Formula; Space group; Theory; Energy above hull [meV/atom]; Cohesive energy [eV/atom]; Density [g/cm³]; Formation energy with spin-orbit coupling [eV/atom]
Rb2SrOs2O7; I4/mmm; r2SCAN; 12; 5.02; 7.30; -1.740